Calculated properties

r²SCAN+U+rVV10 predicts that Cs2CrCl6 in I4/mmm has a unit cell volume (18 atoms) of 513.4 Å³. PBE gives AgBi3Te3S2 in P21/m a cell volume V of 549.2 Å³, a number of formula units Z of 2 and a volume per atom of 30.51 Å³. PBEsol gives Ba2Cu2HfS5 in C2/m a cell volume V (20 atoms) of 424.7 Å³. r²SCAN+rVV10 gives Sc2MoO6 in R3 a unit cell volume (hexagonal axes, 27 atoms) of 337.5 Å³ and a volume per atom of 12.50 Å³. r²SCAN+rVV10 gives Cs3AuHF in P21/m a volume of the conventional unit cell (12 atoms) of 413.3 Å³ and a volume per atom of 34.44 Å³. HSE06 gives CaPt2P4 in I4/mmm a unit cell volume (Z = 2) of 261.7 Å³. PBEsol gives IrIn2 in I4/mcm a volume of the unit cell (Z = 4) of 235.7 Å³. optPBE-vdW predicts that TaNb3S8 in R3m has a unit cell volume (hexagonal axes) of 731.6 Å³ and a number of formula units Z of 3. r²SCAN gives NaCaC3 in I213 a unit cell volume of 623.2 Å³, a number of atoms in the cell of 40 and a volume per atom of 15.58 Å³. HSE12s gives Ta5Se4 in I4/m a cell volume (Z = 2) of 329.4 Å³. PET-OMat-S+D3(BJ) (machine-learned potential) gives Te2Se in R3m a conventional cell volume (hexagonal axes) of 264.8 Å³ and a number of atoms in the cell of 9. MACE-MPA-0 (machine-learned potential) gives rock-salt magnesium selenide a cell volume (Z = 4) of 166.4 Å³ and a volume per atom of 20.80 Å³. PET-OMat-S (machine-learned potential) predicts that LaIrSi in P213 has a volume of the conventional unit cell (Z = 4) of 266.9 Å³. PBE+U predicts that Li2NiFeF7 in Imma has a volume of the conventional unit cell of 527.6 Å³ and a number of formula units Z of 4. r²SCAN predicts that beta-bismuth trioxide has a cell volume of 348.6 Å³ and a number of atoms in the cell of 20. r²SCAN predicts that Ruddlesden-Popper caesium tetrachlorocadmate has a volume of the unit cell of 475.7 Å³ and a number of formula units Z of 2.